Computed values

r2SCAN predicts that Co<sub>2</sub>PdPtSi<sub>2</sub> (P4mm) has an interband imaginary permittivity ε″ at 0.5 eV of 25, an interband imaginary permittivity ε″ at 0.75 eV of 16, an interband imaginary permittivity ε″ at 1 eV of 13, an interband imaginary permittivity ε″ at 1.25 eV of 14, an interband imaginary permittivity ε″ at 1.5 eV of 18 and an interband imaginary permittivity ε″ at 2 eV of 16.

r2SCAN predicts that ordered ScAs<sub>0.8</sub>P<sub>0.2</sub> (I4/m) has a G of 62.3 GPa, a Young's modulus E of 153 GPa, a negative ratio of transverse to axial strain of 0.23, a density of 4.57 g/cc, a bulk modulus B of 93.9 GPa and a universal elastic anisotropy index of 0.36.